PS5Cl (space group P1)
functional: r2SCAN+rVV10
cell volume V (7 atoms): 183.4 Å³
volume per atom: 26.20 Å³

rhombohedral BGa₃Al₃Sb₇ (space group R3m)
functional: PBEsol
cell volume V (hexagonal axes, Z = 3): 1150 Å³

monoclinic aluminum zirconium tantalum carbide (AlZrTaC₃) (space group C2/m)
functional: SevenNet-0 (machine-learned potential)
cell volume V: 276.6 Å³
number of formula units Z: 4

tetragonal barium scandium oxide (Ba₃Sc₂O₇) (space group I4/mmm)
functional: MACE-MPA-0 (machine-learned potential)
cell volume V (24 atoms): 387.1 Å³

cubic Ta-Ti compound TaTi (space group Pm3̄m)
functional: PBE
cell volume V: 35.01 Å³
number of atoms in the cell: 2

tetragonal iron thallium phosphide (Fe₂TlP₂) (space group I4/mmm)
functional: r2SCAN
cell volume V: 194.4 Å³
number of atoms in the cell: 10

trigonal Li₃₂Hf₁₆AsN₃₁ (space group P3m1)
functional: r2SCAN
cell volume V (Z = 1): 811.2 Å³
volume per atom: 10.14 Å³

trigonal scandium potassium telluride (ScKTe₂) (space group P3̄m1)
functional: r2SCAN
cell volume V (Z = 1): 131.8 Å³

tetragonal tantalum tungsten platinum sulfide (Ta₁₁W₃Pt₂S₂) (space group P4mm)
functional: r2SCAN+rVV10
cell volume V: 303.7 Å³
number of atoms in the cell: 18
volume per atom: 16.87 Å³

KCO2H (space group Cmcm)
functional: PBEsol
cell volume V: 274.6 Å³
number of formula units Z: 4

RbTiTe2 (space group R3m)
functional: r2SCAN+rVV10
cell volume V (hexagonal axes, Z = 3): 364.6 Å³
volume per atom: 30.38 Å³

cubic Li-Au-Sn compound Li₂AuSn (space group F4̄3m)
functional: PET-OMat-S (machine-learned potential)
cell volume V: 279.1 Å³
number of atoms in the cell: 16

ideal β-cristobalite GeO₂
functional: PBEsol+D3(BJ)
cell volume V (24 atoms): 512.8 Å³

RbC (space group P-62m)
functional: r2SCAN
cell volume V (Z = 6): 329.1 Å³

trigonal Y-Pt-Li compound Y₃PtLi₂ (space group P3̄m1)
functional: r2SCAN
cell volume V: 136.7 Å³
number of formula units Z: 1

trigonal HfSnSSe₃ (space group P3m1)
functional: PET-OMat-S+D3(BJ) (machine-learned potential)
cell volume V: 144.9 Å³
number of formula units Z: 1

tetragonal strontium magnesium gold silicide (SrMgAuSi₂) (space group I4̄m2)
functional: AM05
cell volume V: 200.4 Å³
number of formula units Z: 2

tetragonal potassium indium bromide (K₃In₂Br₅) (space group I4/mmm)
functional: MACE-MPA-0 (machine-learned potential)
cell volume V (20 atoms): 762.1 Å³

W18O49 (space group P2/m)
functional: RPBE
cell volume V: 919.2 Å³
number of atoms in the cell: 67
volume per atom: 13.72 Å³

K4P4O12·2H2O (space group P-1)
functional: r2SCAN
cell volume V (52 atoms): 735.8 Å³

tetragonal Ag-Cu-Sn compound AgCuSn (space group I4/mmm)
functional: PET-MAD-S 1.6 (machine-learned potential)
cell volume V: 221.0 Å³
number of atoms in the cell: 12
volume per atom: 18.42 Å³

cubic barium magnesium lead oxide (Ba₆MgPbO₂) (space group Fm3̄m)
functional: WC
cell volume V: 1310 Å³
number of formula units Z: 4

orthorhombic sodium palladium hydride (Na₂PdH₃) (space group Pmmm)
functional: r2SCANh
cell volume V (Z = 2): 173.6 Å³

SnSe (space group I4/m)
functional: PET-OMat-S (machine-learned potential)
cell volume V (16 atoms): 572.1 Å³